Simulation summary

Compound; Space group; System; Theory; Remark; Result
RuIrF6; P312, trigonal; -; r2SCAN; -; "heat capacity C_v at 50 K 27.2 J/(mol K); heat capacity C_v at 100 K 70.4 J/(mol K); heat capacity C_v at 200 K 129.6 J/(mol K); heat capacity C_v at 298 K 160.0 J/(mol K); heat capacity C_v at 600 K 188.0 J/(mol K); heat capacity C_v at 1000 K 195.2 J/(mol K)"
amorphous Ca0.7La0.3; -; -; r2SCAN; "a learned potential made the glass; some cells are partly ordered"; "DOS at E_F 1.3 per eV per atom; γ_bare 3.6 ×10⁻⁴ k_B/K per atom"
ordered W0.5Mo0.5Pt; P4/mmm, tetragonal; -; PBEsol; -; "lowest optical phonon frequency at Γ (imaginary shown as negative) 94.56 cm-1; average linear thermal expansion coefficient at 300 K 8.541 ppm/°C; α_⊥c(300 K) 10.89 ppm/°C; linear expansion coefficient α_∥c at 300 K 3.841 ppm/°C; mode-averaged Grüneisen parameter at T = 300 K 2.957; heat capacity at constant pressure (300 K) 50.24 J/(mol K)"
Ca2Ni6SiC; R-3m, rhombohedral; -; r2SCAN; -; "energy above the convex hull 18 meV per atom; cohesion energy 4.74 eV atom⁻¹; density of states at the Fermi energy 0.41 per eV per atom; bare linear specific-heat coefficient γ_b 9.6 mJ/(mol K²); mass density 5.77 g cm⁻³"
V3PdCu; I4mm, tetragonal; (110)-oriented surface, 6.4 Å slab; PBEsol+DMFT; -; Sommerfeld coefficient 18.330 mJ/(mol K²)
La4SnBiN; Cmcm, orthorhombic; -; r2SCAN+rVV10; -; "energy above the convex hull 63 meV per atom; cohesion energy 5.12 eV atom⁻¹; density of states at the Fermi energy 0.49 per eV per atom; bare linear specific-heat coefficient γ_b 8.12 mJ/(mol K²); mass density 7.05 g cm⁻³; heat of formation with spin-orbit effects included -1.151 eV atom⁻¹"
Fe3CoN4; P-43m, cubic; -; PBEsol+DMFT; -; Sommerfeld coefficient 13.360 mJ/(mol K²)
Fe2Rh6Pd; C2/m, monoclinic; -; r2SCAN; -; "energy above the convex hull 67 meV per atom; cohesion energy 5.17 eV atom⁻¹; density of states at the Fermi energy 1.05 per eV per atom; bare linear specific-heat coefficient γ_b 22.23 mJ/(mol K²); mass density 11.32 g cm⁻³"